magnesium indium telluride (I-4, no. 82), holes / r2SCAN+SOC / Seebeck coefficient S at T = 600 K and doping concentration 1e+18 cm⁻³ 601 μV/K / Seebeck coefficient S at T = 600 K and doping concentration 1e+19 cm⁻³ 403 μV/K / Seebeck coefficient S at T = 600 K and doping concentration 1e+20 cm⁻³ 215 μV/K / Seebeck coefficient S at T = 600 K and doping concentration 1e+21 cm⁻³ 77 μV/K
CuFeV (Cmcm, no. 63) / DFT (r2SCAN) / ⟨ε_2^inter⟩ (800–2500 nm) 36
dolomite-type barium titanium borate (R-3, no. 148), vacant oxygen site / r2SCAN with HSE06 band edges (remark: further charges may be stable; The perfect crystal gains by a distortion that a defect or a carrier set off in another calculation, so it is probably unstable at 0 K, and these numbers are for the undistorted form) / charge-state transition level (2+/1+) referenced to the VBM 3.04 eV / charge-state transition level (2+/1+) under the CBM 1.19 eV
Nd5Co21B4 (P6/mmm) / DFT (r2SCAN) / free-carrier plasma frequency 2.50 eV / root-mean-square Fermi velocity 2.08 ×10⁵ m/s / interconnect figure of merit ρλ 22.3 ×10⁻¹⁶ Ω m² / smallest intraband plasma frequency 2.29 eV / largest principal plasma frequency 2.86 eV / ρλ product along the best axis 20.8 ×10⁻¹⁶ Ω m²